First-principles data

Crystal  Symmetry  System  Theory  Result
HfZrTaS6  Cm  sheet, 1 layer  r²SCAN+D3(BJ)  mean distance to the closest neighbouring atom 2.497 Å; z_max − z_min of the atomic positions 2.978 Å; lattice parameter a 3.543 Å; b-axis lattice constant 18.48 Å
monoclinic Mo2TiS6  Cm, monoclinic  +2% (100) biaxial strain, out-of-plane dimension fixed  r²SCAN+D3(BJ)  mean distance to the closest neighbouring atom 2.408 Å; shortest Mo nearest-neighbour distance 2.382 Å; longest Mo bond length in the first coordination shell 2.443 Å